Computed values

Task: estimate the r²SCAN+U result for monoclinic Sr₂FeAl₃O₈ (P2₁, no. 4).
Answer: one-dimensional r.m.s. amplitude of vibration of strontium atoms at 298 K 0.094 Å, one-dimensional r.m.s. amplitude of vibration of iron atoms at 298 K 0.078 Å, one-dimensional r.m.s. amplitude of vibration of aluminum atoms at 298 K 0.075 Å and one-dimensional r.m.s. amplitude of vibration of oxygen atoms at 298 K 0.100 Å

Q: What does r²SCAN give for olivine-type LiScSiO₄?
A: The one-dimensional r.m.s. amplitude of vibration of lithium atoms at 298 K is 0.131 Å, the one-dimensional r.m.s. amplitude of vibration of scandium atoms at 298 K is 0.065 Å, the one-dimensional r.m.s. amplitude of vibration of silicon atoms at 298 K is 0.063 Å and the one-dimensional r.m.s. amplitude of vibration of oxygen atoms at 298 K is 0.079 Å.